Calculated properties

| Formula | Space group | Functional | Electronic specific heat coefficient [mJ/(mol K²)] |
|---|---|---|---|
| Ti2WMoCo8 | P3m1 | PBEsol+DMFT | 79.42 |